Formula & Space group & Theory & Result \\
\hline
MgSnAsP & I2$_1$2$_1$2$_1$ & r²SCAN+rVV10 & Mg-projected mean phonon frequency 246 cm^-1; Sn-projected mean phonon frequency 135 cm^-1; As-projected mean phonon frequency 163 cm^-1; P-projected mean phonon frequency 270 cm^-1 \\
lead nickel molybdenum oxide (PbNiMo$_2$O$_8$) & P$\bar{3}$m1 & r²SCAN+U & m$_h$ (∥ ab) 4.3 m_0; effective mass of holes in the c direction 6.6 m_0 \\
pyrite-type GeN$_2$ & Pa$\bar{3}$ & HISS & calculated energy band gap 4.7 eV \\
Zr6CrTe2 & P-62m & DFT-r2SCAN & ħω_p 2.04 eV; RMS Fermi velocity 2.28 ×10⁵ m/s; interconnect figure of merit ρλ 29.6 ×10⁻¹⁶ Ω m²; smallest principal plasma frequency 1.30 eV; maximum Drude plasma frequency 3.02 eV; ρ × λ (best axis) 14.6 ×10⁻¹⁶ Ω m² \\